Calculated properties

According to r2SCAN+rVV10, MgGa₂Te₂Se₂ (P1) (calculated at 600 K) has a lattice thermal conductivity along the a axis of 2.0 W m-1 K-1, a κ_L along b of 2.2 W m-1 K-1 and a κ_lat (c axis) of 3.0 W m-1 K-1.
According to HSE06, Ba(NO2)2·H2O (P65) has a computed energy gap of 4.36 eV.
At the r2SCAN level, a (001)-oriented Li₂U₃O₇(PO₄)₂ surface (I4₁/amd) (terminated by UO₂ over 2 O, from the bulk band edges) shows a surface electron affinity of 4.28 eV.
According to r2SCAN, Ag₃Hf₂F₁₄ (P-1) has a root mean square displacement (RMSD) of Ag along the crystallographic a axis at 298 K of 0.121 Å, an rms vibrational amplitude of Ag in the b direction at 298 K of 0.106 Å, a u_rms of Ag along c at 298 K of 0.112 Å, a root mean square displacement (RMSD) of Hf along the crystallographic a axis at 298 K of 0.110 Å, an rms vibrational amplitude of Hf in the b direction at 298 K of 0.097 Å and a u_rms of Hf along c at 298 K of 0.089 Å.
According to r2SCAN, Sr₂MgSnS₅ (Cmc2₁) has a volume per atom of 24.1 Å3/atom.
According to r2SCAN+SOC, holes in SrC2-II (C2/c) has an absolute Seebeck coefficient S(T = 900 K) at doping level N = 1e+18 cm⁻³ of 876 μV/K, an absolute Seebeck coefficient S(T = 900 K) at doping level N = 1e+19 cm⁻³ of 677 μV/K, an absolute Seebeck coefficient S(T = 900 K) at doping level N = 1e+20 cm⁻³ of 479 μV/K and an absolute Seebeck coefficient S(T = 900 K) at doping level N = 1e+21 cm⁻³ of 282 μV/K.
At the r2SCAN, against HSE06's band edges level, interstitial Ag in reidite (ZrSiO4) (I41/a) shows a donor ionization energy of 1.00 eV, a defect acceptor level above the valence band edge of 5.21 eV and an ionisation energy of the defect's deepest level with respect to the closer band edge of 1.90 eV.
At the r2SCAN level, amorphous Al89Hf11 oxynitride with 19% N (remark: a learned potential made the glass) shows a static dielectric constant of 9.89.
According to r2SCAN, TmRhB4 (Pbam) has a C11 of 488 GPa, a C12 of 117 GPa, a C13 of 109 GPa, a C22 of 485 GPa, a C23 of 113 GPa and a C33 of 409 GPa.
According to HSE06, Ca2Au2SbAs (P3m1) has a computed E_g^SOC of 0.00 eV.
At the r2SCAN+rVV10 level, PtAuBi₆ (R-3) shows a principal EFG component V_zz at the Bi site of -18.8 ×10²¹ V/m², an asymmetry parameter η of the Bi EFG tensor of 0.69, a Bi quadrupolar coupling magnitude of 192 MHz and a highest zero-field quadrupole resonance frequency of the Bi nuclei of 30.6 MHz.
At the r2SCAN level, Ba2Si (P-62m) shows a N(E_F) of 0.020 per eV per atom.
At the r2SCAN level, SrSiTeO6 (P-31c) shows a modulus of elasticity in shear of 63.7 GPa, an elastic modulus of 163 GPa, a Poisson's coefficient ν of 0.28, a calculated density of 4.88 g/cm^3, a hydrostatic bulk modulus of 112 GPa and a universal elastic anisotropy index of 1.3.
At the r2SCAN level, Li₄Yb₃Ge₂N₆ (C2/m) shows a plasma frequency ω_p of 0.51 eV, a v_F,rms of 1.41 ×10⁵ m/s, a ρλ of 407 ×10⁻¹⁶ Ω m², a lowest free-carrier plasma energy of 0.34 eV, a max. plasma freq. of 0.70 eV and a best-axis ρλ of 259 ×10⁻¹⁶ Ω m².
According to r2SCAN shifted to the HSE06 gap, Cs₂NdHoO₄ (P-3m1) has a static refractive index n(0) of 1.93, a high-frequency relative permittivity of 3.72, a real refractive index (589 nm) of 1.97, a birefringence Δn at long wavelengths of 0.053, a double refraction for 589 nm light of 0.053 and a V_d of 35.
At the LDA level, Li₂NiO₂ (P-3m1) (spin spiral, turn angle 120°) shows a computed energy gap of 0.78 eV.
As measured, HfTiO4 (orthorhombic, Pbcn) has a refractive index of 2.08 (film, at 550 nm, as deposited, XPS Hf:Ti 0.48:0.52). According to HSE06, HfTiO₄ (hafnium titanate) (I4₁/a) has a high-frequency relative permittivity of 4.92, an optical index n of 2.22, a double refraction of 0.154, a sub-bandgap reflectance of 0.143 and an α_e of 8.61 Å³ per formula unit.
According to r2SCAN+rVV10, ordered Cs₀.₂₅K₀.₇₅H (I4/mmm) has an average Bader volume per Cs atom of 40.4 Å³, an average Bader volume per K atom of 24.7 Å³ and an average Bader volume per H atom of 21.1 Å³.
According to r2SCAN, YbRh₂Si₂ (ytterbium dirhodium disilicide) (I4/mmm) has a principal EFG component V_zz at the Rh site of -0.50 ×10²¹ V/m², an asymmetry parameter η of the Rh EFG tensor of 0.00, a principal EFG component V_zz at the Si site of 0.70 ×10²¹ V/m² and an asymmetry parameter η of the Si EFG tensor of 0.00.
At the SevenNet-0 (machine-learned potential) level, hcp aluminium (uniaxially strained by +1.6% along [0001]) shows a minimum optical phonon frequency ω_min at the Γ point (imaginary modes negative) of 119.5 cm⁻¹.
According to r2SCAN+rVV10, C₈H₆O₅Zn (Pca2₁) has an average Bader volume per Zn atom of 10.4 Å³, an average Bader volume per H atom of 4.7 Å³, an average Bader volume per C atom of 9.8 Å³ and an average Bader volume per O atom of 16.7 Å³.
At the r2SCAN level, Hg₂Mg₄SeTe₅ (P3m1) (uniaxially strained by -0.8% along [11-20]) shows a computed energy gap of 0.25 eV.
At the PBEsol level, IrAg₂Co₃ (P2/m) shows a minimum optical phonon frequency ω_min at the Γ point (imaginary modes negative) of 48.81 cm⁻¹.
At the r2SCAN level, the 189Os Mössbauer spectrum of OsSbSe (P21/c) shows an Os Mössbauer isomer shift with respect to the ¹⁸⁹Ir source of 0.89 mm/s.